Simulation summary

## MgAgInTe3 [Cm]
HSE06 hybrid DFT results
remark: without LO-TO splitting
maximum zone-center phonon frequency (no LO-TO splitting): 257 1/cm

## ordered CuIn<sub>0.5</sub>Al<sub>0.5</sub>Se<sub>1.5</sub>S<sub>0.5</sub> [P1, triclinic], hole transport
HSE06+SOC results
thermoelectric power (TEP) at 600 K with doping of 1e+18 per cubic centimetre: 672 uV/K
thermoelectric power (TEP) at 600 K with doping of 1e+19 per cubic centimetre: 474 uV/K
thermoelectric power (TEP) at 600 K with doping of 1e+20 per cubic centimetre: 285 uV/K
thermoelectric power (TEP) at 600 K with doping of 1e+21 per cubic centimetre: 128 uV/K

## YBiO<sub>4</sub> [P2/c, monoclinic], at a temperature of 600 K
r2SCAN meta-GGA results
intragrain lattice thermal conductivity along a for a grain size of 100 nm: 1.9 W m-1 K-1
κ<sub>L</sub> ∥ b (within one 100 nm grain): 1.4 W m-1 K-1
κ<sub>L</sub> along c in a single 100 nm grain: 1.9 W m-1 K-1

## Ga4TiO8 [C2/m]
r2SCAN meta-GGA results
electron Fröhlich coupling constant: 3.96
E<sub>b</sub> (electron polaron): 267 meV
hole Fröhlich coupling constant: 7.27
average LO phonon energy: 63 meV

## film of YCuO<sub>2</sub>(11-20) [P6<sub>3</sub>/mmc] on GaN(0001)A [P6<sub>3</sub>mc]
r2SCAN+rVV10 results
work of separation W<sub>sep</sub>: 2.38 J m-2
shortest interatomic distance across the interface: 1.88 Å
interfacial dipole: 0.36 eV

## GaAlN2 [P3m1]
the study of doping limits (r2SCAN+rVV10, against HSE06's band edges) results
E<sub>C</sub> − E<sub>F</sub> at the n-type doping limit: -0.48 eV
p-type Fermi-level pinning energy above the valence-band maximum: 0.20 eV

## Y<sub>2</sub>Zn<sub>5</sub>Si (150) [Cmcm, orthorhombic]
r2SCAN+rVV10 results
E<sub>vac</sub> − E<sub>F</sub>: 4.1 eV

## CuAg2C3N3Se2S [Cm]
DFT (PBEsol) results
E<sub>form</sub>: 0.3 eV atom⁻¹

## Ag<sub>5</sub>Mn<sub>2</sub>Cl<sub>12</sub> [C2/m, monoclinic]
r2SCAN+U results
local magnetic moment on Mn: 4.41 Bohr magnetons

## film of BaSe(100) [Fm-3m] on AlP(110) [F-43m]
r2SCAN+rVV10 results
work of separation W<sub>sep</sub>: 0.45 J m-2
shortest interatomic distance across the interface: 2.51 Å
interfacial dipole: -1.48 eV

## Rb<sub>3</sub>SbSe<sub>3</sub> [P2<sub>1</sub>3, cubic]
r2SCAN+rVV10 results
K<sub>0</sub>: 15 GPa

## NbRh<sub>4</sub>Pt<sub>4</sub> [I4/mmm, tetragonal]
r2SCAN meta-GGA results
bare Drude plasma energy: 5.50 eV
plasmonic quality factor −ε<sub>1</sub>/ε<sub>2</sub> at 633 nm: 0.20
solar-weighted absorptance of an optically thick sample: 28 %
visible light transmittance of a 10 nm film: 10 %
width of the hyperbolic region: 0.00 eV
absorptive part ε<sub>2</sub> of the interband dielectric function averaged from 800 to 2500 nm: 71

## Cs<sub>6</sub>BiSbS<sub>6</sub> [R3m, rhombohedral]
r2SCAN meta-GGA results
atomic volume: 39 Å³ per atom

## film of C(0001) [P6<sub>3</sub>/mmc] on K<sub>2</sub>O(111) [Fm-3m]
r2SCAN+rVV10 results
remark: this method failed a lab check: work of separation
work of separation W<sub>sep</sub>: 0.364 J m-2

## AgPd<sub>2</sub>O<sub>4</sub> [Fd-3m, cubic]
r2SCAN meta-GGA results
E<sub>form</sub>: -0.4 eV atom⁻¹

## Mg<sub>3</sub>Rh<sub>4</sub>Bi [R-3m, rhombohedral]
r2SCAN meta-GGA results
bare Drude plasma energy: 4.03 eV
smallest principal value of unscreened ħω_p: 3.95 eV
first (lowest) plasmon energy: 16.66 eV
plasmonic quality factor −ε<sub>1</sub>/ε<sub>2</sub> at 633 nm: 0.03
solar-weighted absorptance of an optically thick sample: 43 %
visible light transmittance of a 10 nm film: 23 %

## Pd<sub>3</sub>Si<sub>4</sub> [C2/m, monoclinic], biaxially strained by +2% in the (100) plane
DFT (PBEsol) results
energy difference ΔE with respect to the unstrained lattice: 8.569 meV atom⁻¹
mean in-plane stress σ<sub>∥</sub> (positive = tensile): 4.368 GPa

## MgAg3 [I4/mmm]
r2SCAN meta-GGA results
width of the hyperbolic region: 0.00 eV
absorptive part ε<sub>2</sub> of the interband dielectric function averaged from 800 to 2500 nm: 10

## Ru2As3 [C2/m]
r2SCAN meta-GGA results
unscreened plasma frequency: 2.80 eV
r.m.s. Fermi speed: 3.89 ×10⁵ m/s
resistivity–mean free path product (ρλ): 26.2 ×10⁻¹⁶ Ω m²
ω<sub>p</sub>,min: 2.02 eV
largest principal plasma frequency: 3.37 eV
resistivity × MFP along the best axis: 18.3 ×10⁻¹⁶ Ω m²

## I41md NbAs(001) on Pnma PtSi(011)
r2SCAN+rVV10 results
shortest interatomic distance across the interface: 2.59 Å

## LaAl<sub>3</sub>(BO<sub>3</sub>)<sub>4</sub> [R32, rhombohedral]
r2SCAN meta-GGA results
remark: without LO-TO splitting
maximum zone-center phonon frequency (no LO-TO splitting): 1370 1/cm

## ordered CaSn<sub>0.5</sub>Ge<sub>0.5</sub>Se<sub>2</sub> [P2/m, monoclinic]
DFT (PBEsol) results
remark: doubtful
orientationally averaged electronic relative permittivity ε<sub>r</sub>,∞: 10.47
orientationally averaged refractive index in the long-wavelength limit: 3.236

## Sr<sub>2</sub>NiIr<sub>3</sub>Ga<sub>4</sub> [P-4m2, tetragonal]
r2SCAN meta-GGA results
Sr 4d PDOS at E<sub>F</sub> (states/eV/Sr atom): 0.25
Ni 3d PDOS at E<sub>F</sub> (states/eV/Ni atom): 0.35
Ir 5d PDOS at E<sub>F</sub> (states/eV/Ir atom): 0.39
Ga 4s PDOS at E<sub>F</sub> (states/eV/Ga atom): 0.059
Ga 4p PDOS at E<sub>F</sub> (states/eV/Ga atom): 0.30

## Sr3ZnGe2O8 [P-3m1]
r2SCAN+SOC results
valence-band spin-splitting energy: 0.00 meV
valence-band spin-splitting coefficient α: 0.00 eV Å
SOC-induced conduction-band spin splitting: 0.00 meV
conduction-band spin-splitting coefficient α: 0.00 eV Å